AgInW2O8 in P2/c, monoclinic (at a temperature of 300 K) was studied in r2SCAN, where its lattice thermal conductivity along the a axis within a single 100 nm grain equals 1.2 W m-1 K-1, its κ_L ∥ b (within one 100 nm grain) equals 1.6 W m-1 K-1 and its lattice thermal conductivity κ_L of an individual 100 nm crystallite along the c axis equals 2.8 W m-1 K-1.
AgBS2 in R3c, rhombohedral (at a temperature of 300 K) was studied in r2SCAN, where its lattice thermal conductivity along the a axis within a single 100 nm grain equals 0.46 W m-1 K-1 and its κ_L ∥ b (within one 100 nm grain) equals 0.46 W m-1 K-1.
Within r2SCAN, BaAl2Sb2O7 in R32, rhombohedral (at a temperature of 300 K) is found to have a lattice thermal conductivity along the a axis within a single 100 nm grain of 2.5 W m-1 K-1, a κ_L ∥ b (within one 100 nm grain) of 2.5 W m-1 K-1 and a lattice thermal conductivity κ_L of an individual 100 nm crystallite along the c axis of 1.5 W m-1 K-1.
Within r2SCAN+U, LiU3O8 in Amm2, orthorhombic (at a temperature of 600 K) is found to have a lattice thermal conductivity along the a axis within a single 100 nm grain of 4.2 W m-1 K-1, a κ_L ∥ b (within one 100 nm grain) of 1.6 W m-1 K-1 and a lattice thermal conductivity κ_L of an individual 100 nm crystallite along the c axis of 1.9 W m-1 K-1.
Within r2SCAN+rVV10, Tb6OsI10 in P-1 (at 300 K) is found to have a lattice thermal conductivity along the a axis within a single 100 nm grain of 0.65 W m-1 K-1, a κ_L ∥ b (within one 100 nm grain) of 0.52 W m-1 K-1 and a lattice thermal conductivity κ_L of an individual 100 nm crystallite along the c axis of 0.49 W m-1 K-1.
Na2CeCdO4 in P2/m, monoclinic (at a temperature of 300 K) was studied in r2SCAN, where its lattice thermal conductivity along the a axis within a single 100 nm grain equals 2.5 W m-1 K-1, its κ_L ∥ b (within one 100 nm grain) equals 3.5 W m-1 K-1 and its lattice thermal conductivity κ_L of an individual 100 nm crystallite along the c axis equals 1.8 W m-1 K-1.
Within r2SCAN+rVV10, Al4(P2S6)3 in C2, monoclinic (at a temperature of 300 K) is found to have a lattice thermal conductivity along the a axis within a single 100 nm grain of 4.4 W m-1 K-1, a κ_L ∥ b (within one 100 nm grain) of 4.6 W m-1 K-1 and a lattice thermal conductivity κ_L of an individual 100 nm crystallite along the c axis of 1.4 W m-1 K-1.
Ru2O5 in C2/m (at 600 K) was studied in r2SCAN, where its lattice thermal conductivity along the a axis within a single 100 nm grain equals 6.6 W m-1 K-1, its κ_L ∥ b (within one 100 nm grain) equals 11 W m-1 K-1 and its lattice thermal conductivity κ_L of an individual 100 nm crystallite along the c axis equals 10 W m-1 K-1.
Cu2InAlSe4 in I-4 (at 300 K) was studied in r2SCAN, where its lattice thermal conductivity along the a axis within a single 100 nm grain equals 2.2 W m-1 K-1, its κ_L ∥ b (within one 100 nm grain) equals 2.2 W m-1 K-1 and its lattice thermal conductivity κ_L of an individual 100 nm crystallite along the c axis equals 2.0 W m-1 K-1.
BaSnOTe in Pnma, orthorhombic (at a temperature of 600 K) was studied in r2SCAN+rVV10, where its lattice thermal conductivity along the a axis within a single 100 nm grain equals 0.41 W m-1 K-1, its κ_L ∥ b (within one 100 nm grain) equals 0.65 W m-1 K-1 and its lattice thermal conductivity κ_L of an individual 100 nm crystallite along the c axis equals 0.54 W m-1 K-1.
Within r2SCAN, La2NTeF in I-4m2, tetragonal (at a temperature of 600 K) is found to have a lattice thermal conductivity along the a axis within a single 100 nm grain of 2.1 W m-1 K-1, a κ_L ∥ b (within one 100 nm grain) of 2.1 W m-1 K-1 and a lattice thermal conductivity κ_L of an individual 100 nm crystallite along the c axis of 0.77 W m-1 K-1.
Mg2NiO3 in C2/m, monoclinic (at a temperature of 600 K) was studied in r2SCAN+U, where its lattice thermal conductivity along the a axis within a single 100 nm grain equals 8.1 W m-1 K-1, its κ_L ∥ b (within one 100 nm grain) equals 7.5 W m-1 K-1 and its lattice thermal conductivity κ_L of an individual 100 nm crystallite along the c axis equals 7.2 W m-1 K-1.
Within r2SCAN+U, MnScO3 in P21/c, monoclinic (at a temperature of 300 K) is found to have a lattice thermal conductivity along the a axis within a single 100 nm grain of 2.8 W m-1 K-1, a κ_L ∥ b (within one 100 nm grain) of 2.9 W m-1 K-1 and a lattice thermal conductivity κ_L of an individual 100 nm crystallite along the c axis of 2.6 W m-1 K-1.
Within r2SCAN, CoAsS in Pca21 (at 300 K) is found to have a lattice thermal conductivity along the a axis within a single 100 nm grain of 16 W m-1 K-1, a κ_L ∥ b (within one 100 nm grain) of 14 W m-1 K-1 and a lattice thermal conductivity κ_L of an individual 100 nm crystallite along the c axis of 18 W m-1 K-1.
La2YScO6 in P21/c, monoclinic (at a temperature of 300 K) was studied in r2SCAN, where its lattice thermal conductivity along the a axis within a single 100 nm grain equals 2.0 W m-1 K-1, its κ_L ∥ b (within one 100 nm grain) equals 1.9 W m-1 K-1 and its lattice thermal conductivity κ_L of an individual 100 nm crystallite along the c axis equals 2.0 W m-1 K-1.
SrMn(PO4)2 in P-3, trigonal (at a temperature of 600 K) was studied in r2SCAN+U, where its lattice thermal conductivity along the a axis within a single 100 nm grain equals 2.0 W m-1 K-1, its κ_L ∥ b (within one 100 nm grain) equals 2.0 W m-1 K-1 and its lattice thermal conductivity κ_L of an individual 100 nm crystallite along the c axis equals 1.1 W m-1 K-1.
CoMnCrO4 in P4122, tetragonal (at a temperature of 300 K) was studied in r2SCAN+U, where its lattice thermal conductivity along the a axis within a single 100 nm grain equals 8.5 W m-1 K-1, its κ_L ∥ b (within one 100 nm grain) equals 8.5 W m-1 K-1 and its lattice thermal conductivity κ_L of an individual 100 nm crystallite along the c axis equals 7.5 W m-1 K-1.
NaEuGeO4 in Pnma (at 300 K) was studied in r2SCAN, where its lattice thermal conductivity along the a axis within a single 100 nm grain equals 2.1 W m-1 K-1, its κ_L ∥ b (within one 100 nm grain) equals 3.0 W m-1 K-1 and its lattice thermal conductivity κ_L of an individual 100 nm crystallite along the c axis equals 2.5 W m-1 K-1.
Ba2CuF6 in Cmce, orthorhombic (at a temperature of 300 K) was studied in r2SCAN, where its lattice thermal conductivity along the a axis within a single 100 nm grain equals 0.68 W m-1 K-1, its κ_L ∥ b (within one 100 nm grain) equals 1.0 W m-1 K-1 and its lattice thermal conductivity κ_L of an individual 100 nm crystallite along the c axis equals 0.94 W m-1 K-1.
Within r2SCAN, CaSnV2O8 in C2/m, monoclinic (at a temperature of 600 K) is found to have a lattice thermal conductivity along the a axis within a single 100 nm grain of 1.8 W m-1 K-1, a κ_L ∥ b (within one 100 nm grain) of 2.8 W m-1 K-1 and a lattice thermal conductivity κ_L of an individual 100 nm crystallite along the c axis of 1.9 W m-1 K-1.
Ba2HgS3 in Pnma, orthorhombic (at a temperature of 300 K) was studied in r2SCAN+rVV10, where its lattice thermal conductivity along the a axis within a single 100 nm grain equals 0.84 W m-1 K-1, its κ_L ∥ b (within one 100 nm grain) equals 1.4 W m-1 K-1 and its lattice thermal conductivity κ_L of an individual 100 nm crystallite along the c axis equals 0.73 W m-1 K-1.
GdAlO3 in R-3c (at 300 K) was studied in r2SCAN, where its lattice thermal conductivity along the a axis within a single 100 nm grain equals 4.3 W m-1 K-1, its κ_L ∥ b (within one 100 nm grain) equals 4.3 W m-1 K-1 and its lattice thermal conductivity κ_L of an individual 100 nm crystallite along the c axis equals 6.1 W m-1 K-1.
Within r2SCAN+rVV10, CdZn2Se3 in Cc (at 300 K) is found to have a lattice thermal conductivity along the a axis within a single 100 nm grain of 2.9 W m-1 K-1, a κ_L ∥ b (within one 100 nm grain) of 2.5 W m-1 K-1 and a lattice thermal conductivity κ_L of an individual 100 nm crystallite along the c axis of 2.8 W m-1 K-1.
Er2Cu(SO4)2(TeO3)2 in P-1 (at 600 K) was studied in r2SCAN, where its lattice thermal conductivity along the a axis within a single 100 nm grain equals 1.4 W m-1 K-1, its κ_L ∥ b (within one 100 nm grain) equals 0.99 W m-1 K-1 and its lattice thermal conductivity κ_L of an individual 100 nm crystallite along the c axis equals 1.0 W m-1 K-1.
Within r2SCAN, TlP5 in Pmc21, orthorhombic (at a temperature of 300 K) is found to have a lattice thermal conductivity along the a axis within a single 100 nm grain of 1.8 W m-1 K-1, a κ_L ∥ b (within one 100 nm grain) of 0.16 W m-1 K-1 and a lattice thermal conductivity κ_L of an individual 100 nm crystallite along the c axis of 0.39 W m-1 K-1.
Within r2SCAN, Li2ZnGeO4 in Pmn21, orthorhombic (at a temperature of 300 K) is found to have a lattice thermal conductivity along the a axis within a single 100 nm grain of 14 W m-1 K-1, a κ_L ∥ b (within one 100 nm grain) of 5.2 W m-1 K-1 and a lattice thermal conductivity κ_L of an individual 100 nm crystallite along the c axis of 8.6 W m-1 K-1.
CuCrSbO6 in P42nm, tetragonal (at a temperature of 300 K) was studied in r2SCAN+U, where its lattice thermal conductivity along the a axis within a single 100 nm grain equals 9.0 W m-1 K-1, its κ_L ∥ b (within one 100 nm grain) equals 9.0 W m-1 K-1 and its lattice thermal conductivity κ_L of an individual 100 nm crystallite along the c axis equals 8.6 W m-1 K-1.
Within r2SCAN, β-Zn3As2O6 (at a temperature of 300 K) is found to have a lattice thermal conductivity along the a axis within a single 100 nm grain of 1.1 W m-1 K-1, a κ_L ∥ b (within one 100 nm grain) of 2.0 W m-1 K-1 and a lattice thermal conductivity κ_L of an individual 100 nm crystallite along the c axis of 1.0 W m-1 K-1.
Within r2SCAN+U, Mg2TaMoO6 in R3, rhombohedral (at a temperature of 600 K) is found to have a lattice thermal conductivity along the a axis within a single 100 nm grain of 3.1 W m-1 K-1, a κ_L ∥ b (within one 100 nm grain) of 3.1 W m-1 K-1 and a lattice thermal conductivity κ_L of an individual 100 nm crystallite along the c axis of 3.2 W m-1 K-1.
MgTiF6 in R-3, rhombohedral (at a temperature of 300 K) was studied in r2SCAN, where its lattice thermal conductivity along the a axis within a single 100 nm grain equals 3.5 W m-1 K-1, its κ_L ∥ b (within one 100 nm grain) equals 3.5 W m-1 K-1 and its lattice thermal conductivity κ_L of an individual 100 nm crystallite along the c axis equals 4.3 W m-1 K-1.
BiAu3O6 in C2/m, monoclinic (at a temperature of 600 K) was studied in r2SCAN, where its lattice thermal conductivity along the a axis within a single 100 nm grain equals 1.5 W m-1 K-1, its κ_L ∥ b (within one 100 nm grain) equals 2.4 W m-1 K-1 and its lattice thermal conductivity κ_L of an individual 100 nm crystallite along the c axis equals 1.1 W m-1 K-1.
SrAs2O6 in P63/mcm (at 300 K) was studied in r2SCAN, where its lattice thermal conductivity along the a axis within a single 100 nm grain equals 12 W m-1 K-1, its κ_L ∥ b (within one 100 nm grain) equals 12 W m-1 K-1 and its lattice thermal conductivity κ_L of an individual 100 nm crystallite along the c axis equals 4.6 W m-1 K-1.